K2LiTmCl6 (P21/c) by r2SCAN+rVV10 -> m_e* 5.50 m₀
RbVP2O7 (rubidium vanadium(III) pyrophosphate) (P21/c) by r2SCAN+U -> m_e* 9.00 m₀